{"formula": "geikielite (TiMgO3)", "case": "r2SCAN-optimized structure", "xc": "PBEsol-1/2", "calculated minimum direct band gap [eV]": 5.10, "measured": "band gap = 3.7 eV (geikielite)"}
{"formula": "C3H3NOS2", "sg": "P21/c, no. 14", "xc": "DFT-HSE06", "calculated minimum direct band gap [eV]": 3.43, "calculated band gap including spin-orbit coupling [eV]": 3.43}
{"formula": "V3NaO6", "sg": "P-1, no. 2", "xc": "r2SCAN+U", "calculated minimum direct band gap [eV]": 0.74}
{"formula": "Na4Au2AsP", "sg": "Amm2", "xc": "DFT-r2SCAN", "calculated minimum direct band gap [eV]": 0.59, "calculated band gap including spin-orbit coupling [eV]": 0.43}
{"formula": "NiNa2O2", "sg": "I4/mmm, no. 139", "xc": "r2SCAN+U", "calculated minimum direct band gap [eV]": 2.17}
{"formula": "Ba3CaTe4", "sg": "P2/c", "xc": "DFT-HSE06", "calculated minimum direct band gap [eV]": 2.26, "calculated band gap including spin-orbit coupling [eV]": 1.97, "calculated smallest direct gap including spin–orbit coupling (SOC) [eV]": 1.97}
{"formula": "YAg2TlBr6", "sg": "R3, no. 146", "xc": "r2SCAN+rVV10", "calculated minimum direct band gap [eV]": 2.82, "calculated band gap including spin-orbit coupling [eV]": 2.73}
{"formula": "Y2VO5", "sg": "P212121", "xc": "DFT-HSE06", "calculated minimum direct band gap [eV]": 2.88}